Simulation summary

| formula | space group | method | V/N [Å³/atom] |
|---|---|---|---|
| AsGaO₂S | P4mm, No. 99 | HSE06 | 14.1 |